DFT-r2SCAN run on LaMgSn6 (P4/mmm) finished: electronic DOS at the Fermi energy = 0.47 per eV per atom
DFT-r2SCAN run on Sc2Ni3Pt3 (Pmmm) finished: electronic DOS at the Fermi energy = 0.55 per eV per atom
DFT-r2SCAN run on Mn3InSb5 (P6/mmm) finished: electronic DOS at the Fermi energy = 0.47 per eV per atom
DFT-r2SCAN run on Nb3Bi (Pm-3n) finished: electronic DOS at the Fermi energy = 0.31 per eV per atom
DFT-r2SCAN run on Sc12Co5Sb (Immm) finished: electronic DOS at the Fermi energy = 0.56 per eV per atom
DFT-r2SCAN run on Ni5Pt (Cm) finished: electronic DOS at the Fermi energy = 1.18 per eV per atom
DFT-r2SCAN run on Nb3V4W2 (P-3m1) finished: electronic DOS at the Fermi energy = 1.19 per eV per atom
DFT-r2SCAN run on Sr2PdCu3As4 (P-4m2) finished: electronic DOS at the Fermi energy = 0.41 per eV per atom